Computed values

compound, space group, functional, remark, mixing enthalpy with respect to P4/mmm FeCu2Ga3 and P4/mmm MnCu2Ga3 [meV per atom]
MnFeCu4Ga6, I4/mmm, DFT (PBEsol), doubtful: the cell and its end members may not have kept one structure, 19.78